Simulation summary

La2PtSn3 (Imm2); HSE06; unit cell volume (Z = 2) 336.0 Å³
Hf3CSb (Cmcm); r2SCAN; cell volume V 359.6 Å³; number of atoms in the cell 20; volume per atom 17.98 Å³
tetragonal AgCuHgGeTe4 (#82); r²SCANh; cell volume V 483.4 Å³; number of formula units Z 2; volume per atom 30.21 Å³
rhombohedral GeSe (#160); PBE; volume of the conventional unit cell (hexagonal axes, 6 atoms) 141.9 Å³
orthorhombic ZnBeO2 (#33); r²SCAN+rVV10; unit cell volume 143.5 Å³; number of formula units Z 4
orthorhombic PtNiCu3 (#44); r2SCAN; volume of the unit cell 121.1 Å³; number of atoms in the cell 10
La4Si2O7Se3 (I41/amd); r2SCAN; conventional cell volume 2234 Å³; number of atoms in the cell 128
monoclinic La2Nb2C3 (#12); r2SCAN; cell volume V (14 atoms) 248.0 Å³; volume per atom 17.72 Å³